When Ba3Se2S (Immm) is calculated with r²SCAN+rVV10, the hole eff. mass (b direction) is 0.68 m0, the m*h,∥c is 0.97 m0 and the mh* along a is 1.0 m0. When Cs4(SH)2Se (I4/mmm) is calculated with r²SCAN+rVV10, the basal-plane hole effective mass is 4.9 m0. When C18H13Br (P-1) is calculated with r²SCAN+rVV10, the mh* (20° from b) is 2.2 m0, the hole effective mass at 17° from the normal to the ab plane is 4.0 m0 and the hole effective mass at 14° from the normal to the bc plane is 13 m0. We ran DFT-r2SCAN on K2ThTe3O12 (Pnma) and found that its hole eff. mass (b direction) is 5.3 m0, its m*h,∥c is 5.7 m0 and its mh* along a is 23 m0. When SrNiF4 (I4/mcm) is calculated with r²SCAN+U, the basal-plane hole effective mass is 10 m0 and the m*h,∥c is 2.0 m0. When CaFeV(P2O7)2 (P1) is calculated with r²SCAN+U, the effective mass of holes at an angle of 6° to [111] is 11 m0 and the hole effective mass at 27° from the normal to the bc plane is 17 m0. When MgS (P4_2/mnm) is calculated with DFT-r2SCAN, the basal-plane hole effective mass is 1.4 m0 and the m*h,∥c is 2.8 m0. We ran DFT-r2SCAN on LiAgPa2O6 (R3) and found that its basal-plane hole effective mass is 2.7 m0 and its m*h,∥c is 16 m0.